Within DFT (r2SCAN), W₄NdNa₅O₁₆ [I4₁/a] is found to have an incompressibility of 54 GPa. Within r2SCAN+rVV10 with HSE06 band edges, N_Te in SnGeTe₂ [R3m] (3a site at (0, 0, 0.78)) is found to have an acceptor level (0/-) above E_v of 0.01 eV and an acceptor level (0/-) below E_c of 0.27 eV.